Computed values

formula, space group, method, remark, result
C4H5BrAtN3, "P-1, No. 2", HSE06+D3, -, conventional cell volume (28 atoms) 412.8 Å³
Ca2 Co12 P7, "P-6, No. 174", r²SCAN, -, unit cell volume 248.0 Å³; number of formula units Z 1; volume per atom 11.81 Å³
Al1 La1 Pd2, "R-3m, No. 166", HSE, -, unit cell volume (hexagonal axes) 250.5 Å³; number of formula units Z 3
InN, F-43m, GGA-PBEsol, -, cell volume (Z = 4) 123.4 Å³
Au1 Ba1 Sn1, "Imm2, No. 44", PET-OMat-S (machine-learned potential), -, cell volume V 362.0 Å³; number of atoms in the cell 12
galena (PbS), -, r2SCAN+rVV10, -, unit cell volume (Z = 4) 210.1 Å³; volume per atom 26.26 Å³
Ru1 Tc1 Y1, "Cmcm, No. 63", r²SCAN, -, unit cell volume 431.0 Å³; number of atoms in the cell 24
Br5 Fr4 I1 K2, "Cm, No. 8", GGA-PBEsol, -, cell volume 1096 Å³; number of formula units Z 2
Fe3Br5F2, P2/m, r2SCAN+U+rVV10, -, unit-cell volume (Z = 2) 477.0 Å³
Na2 O1 Sb2 Sc2, "I4/mmm, No. 139", r²SCAN, -, conventional cell volume 315.6 Å³; number of atoms in the cell 14; volume per atom 22.54 Å³
Ba1 O3 Sb1, "R-3, No. 148", HISS+SOC, -, "cell volume (hexagonal axes, Z = 6) 448.8 Å³"
Cd1 S1, "R3m, No. 160", PET-MAD-S 1.6 (machine-learned potential), -, "unit-cell volume (hexagonal axes, 30 atoms) 761.0 Å³"
Ga5 Hf3, "Pmmm, No. 47", GGA-PBEsol, -, cell volume V (8 atoms) 137.6 Å³; volume per atom 17.20 Å³
Co2MnO4, Fd-3m, r2SCAN+U, -, cell volume V (Z = 8) 548.8 Å³; volume per atom 9.800 Å³
coesite (SiO2), -, MACE-MPA-0 (machine-learned potential), -, volume of the conventional unit cell 570.4 Å³; number of atoms in the cell 48
Al1 Mo1 W4, "P4/mmm, No. 123", HISS, -, cell volume V (Z = 1) 92.49 Å³
C1 Hf2 N3 Ti6, "C2/m, No. 12", PET-MAD-S 1.6 (machine-learned potential), -, conventional cell volume 317.8 Å³; number of atoms in the cell 24; volume per atom 13.24 Å³
Ta3VGa2C2, P3m1, r²SCAN, -, cell volume V (8 atoms) 109.0 Å³
Hf1 O6 Sr2 Ta1, "P4/mmm, No. 123", GGA-PBE, -, unit-cell volume (Z = 1) 138.0 Å³; volume per atom 13.80 Å³
Mn4 Ru1 Ta1, "F-43m, No. 216", r²SCAN, -, conventional cell volume 320.9 Å³; number of formula units Z 4
Zn3CdC4N8, R-3m, PET-OMAD-S (machine-learned potential), -, volume of the unit cell (hexagonal axes) 534.1 Å³; number of formula units Z 3
Hf2GaN, R-3m, r²SCAN, -, "unit cell volume (hexagonal axes, Z = 3) 184.4 Å³"
Mn3V2O8, C2/m, r2SCAN+U, -, unit cell volume (26 atoms) 281.3 Å³; volume per atom 10.82 Å³
Ag1 Au1 O4 Sc2, "P-6m2, No. 187", MACE-MPA-0 (machine-learned potential), -, unit-cell volume 114.3 Å³; number of atoms in the cell 8; volume per atom 14.29 Å³
Hg1 Mg2 S1 Te2, "Imm2, No. 44", HSE, -, volume of the unit cell (12 atoms) 365.6 Å³; volume per atom 30.47 Å³
Pb5 S2 Se2 Te1, "C2/m, No. 12", r²SCAN, -, conventional cell volume 589.2 Å³; number of formula units Z 2
Ta2 Ti1 W8, "C2/m, No. 12", r²SCAN, -, unit-cell volume 356.1 Å³; number of atoms in the cell 22
Ag1 Al2 Co2 Cu1 Ni2, "Cmmm, No. 65", HSE03, doubtful, cell volume V (Z = 2) 205.0 Å³; volume per atom 12.82 Å³
C49-TiSi2, -, r²SCAN, -, conventional cell volume 169.9 Å³; number of atoms in the cell 12; volume per atom 14.16 Å³
Cu1 La2 Ni1 Si4, "Amm2, No. 38", r²SCAN, -, conventional cell volume (Z = 2) 292.9 Å³; volume per atom 18.31 Å³
C3 Mo2 Zr2, "C2/m, No. 12", r²SCAN, -, conventional cell volume 184.1 Å³; number of atoms in the cell 14
Ba2 O6 Sn1 Ti1, "Fm-3m, No. 225", SevenNet-l3i5+D3(BJ) (machine-learned potential), -, conventional cell volume (40 atoms) 545.1 Å³